Computed values

- LiBF4 (space group I41/a): DFT-r2SCAN density 2.42 g/cm³, energy above competing phases 39 meV/atom, cohesive energy 5.02 eV/atom; vs experimental value: LiBF4 (orthorhombic): density 1.967 g/cm³
- NaCl-type thorium monoselenide: DFT-r2SCAN density 9.84 g/cm³, cohesive energy 5.95 eV/atom, states at Fermi level 0.718 per eV per atom; vs experimental value: density 10.16 g/cm³ (NaCl type, X-ray density, X-ray diffraction)
- YB2C (space group R-3m, #166): DFT-r2SCAN density 4.49 g/cm³, energy above competing phases 45 meV/atom, cohesive energy 6.60 eV/atom, states at Fermi level 0.22 per eV per atom
- Eu2BaSiO5 (space group I4/mcm, #140): DFT-r2SCAN density 6.92 g/cm³, energy above competing phases 25 meV/atom, cohesive energy 5.99 eV/atom
- Li2NaSb (space group Fm-3m, #225): DFT-r2SCAN density 3.34 g/cm³, energy above competing phases -12 meV/atom, cohesive energy 2.39 eV/atom
- Ir2KP2 (space group I4/mmm, #139): DFT-r2SCAN density 7.99 g/cm³, energy above competing phases -86 meV/atom, cohesive energy 5.11 eV/atom, states at Fermi level 0.22 per eV per atom
- InPd6Sm (space group I4/mmm, #139): DFT-PBEsol density 11.43 g/cm³, states at Fermi level 0.34 per eV per atom
- MgBr2 (space group P-3m1): r²SCAN+rVV10 density 3.85 g/cm³, cohesive energy 3.30 eV/atom; vs experimental value: density 3.72 g/cm³ (given as specific gravity), cohesive energy 3.12 eV per atom (heats of formation)
- In2Rh3Li2 (space group R-3m, #166): r²SCAN+rVV10 density 8.69 g/cm³, cohesive energy 4.05 eV/atom, states at Fermi level 0.59 per eV per atom
- TeO3 (space group R32): DFT-PBE density 5.40 g/cm³, energy above competing phases 161 meV/atom, cohesive energy 3.56 eV/atom; vs experimental value: TeO3 (R-3c): density 5.07 g/cm³
- I7Cl (space group P1, #1): r²SCAN+D4 density 4.31 g/cm³
- Co16C (space group Im-3m, #229): DFT-r2SCAN density 8.87 g/cm³, cohesive energy 4.81 eV/atom, states at Fermi level 0.69 per eV per atom